PET-OMat (a learned potential that was trained on PBE), at its own relaxed structure and not DFT's predicts that vysotskite (PdS) has a volume of the unit cell of 282.9 Å³ and a number of atoms in the cell of 16.

r2SCAN meta-GGA predicts that In2SiF6 in Fm-3m has a volume of the unit cell (36 atoms) of 600.8 Å³.

r2SCAN meta-GGA gives Sc3WN5 in R-3 a volume of the unit cell (hexagonal axes, Z = 6) of 860.2 Å³ and a volume per atom of 15.93 Å³.

r2SCAN meta-GGA gives tetragonal Pd5AgBe4 in No. 123 a volume of the unit cell of 120.9 Å³ and a number of atoms in the cell of 10.